Simulation summary

| crystal | space group | method | result |
|---|---|---|---|
| C54-TiSi2 | - | LDA | unit-cell volume (24 atoms) 324.8 Å³ |
| orthorhombic CsCaI3 | - | r2SCAN+rVV10 | unit-cell volume 894.4 Å³; number of atoms in the cell 20 |
| ScRu4Ge3 | I4/mmm | r²SCAN | unit-cell volume 224.6 Å³; number of formula units Z 2 |
| Zr3As2S | R-3m | r²SCAN | unit-cell volume (hexagonal axes, Z = 3) 351.9 Å³ |
| VBO4 | P3121 | r²SCAN | unit-cell volume (Z = 3) 213.5 Å³ |
| Zn2Sc2O5 | P63/mmc | r²SCAN | unit-cell volume 218.7 Å³; number of atoms in the cell 18; volume per atom 12.15 Å³ |
| YPd5Al4 | P4/mmm | r2SCAN+SOC | unit-cell volume (Z = 1) 154.5 Å³; volume per atom 15.45 Å³ |
| CdZn2O3 | Cmc21 | r2SCAN+rVV10 | unit-cell volume (Z = 4) 312.2 Å³ |
| K2NaH3F6 | C2/m | r2SCAN+D4 | unit-cell volume 354.3 Å³; number of atoms in the cell 24 |
| CuMoF6 | R-3 | GAM | unit-cell volume (hexagonal axes, Z = 3) 344.5 Å³; volume per atom 14.35 Å³ |
| SiGe7 | P3m1 | GFN1-xTB (tight binding) | unit-cell volume (8 atoms) 192.1 Å³ |
| K3NaAg2H6 | P-3m1 | r²SCAN | unit-cell volume 230.3 Å³; number of atoms in the cell 12; volume per atom 19.19 Å³ |